Calculated properties

compound & space group & system & theory & computed band gap E$_{g}$ [eV] \\
\hline
Bi4Te & P-3m1 & - & r²SCAN+rVV10 & 0.00 \\
ZrTiBr6 & P-1 & - & HSE06 & 1.54 \\
MoNbVP$_{3}$ & R3 & +1.6% (0001) biaxial strain & r²SCAN+D3(BJ)-ATM & 0.00 \\
HfFeCsS$_{3}$ & P-1 & - & HSE06 & 0.89 \\
GaSc$_{6}$YN$_{8}$ & Cmmm & - & PBEsol & 0.18 \\
Y$_{4}$Si$_{5}$Ge & C2/m & uniaxially strained by +1% along [001], zero transverse strain & r²SCAN & 0.00 \\
GaAlN2 & R3m & +2% biaxial strain in the (0001) plane & SCAN & 2.95 \\
ScInN2 & R3m & - & LMBJ & 2.32 \\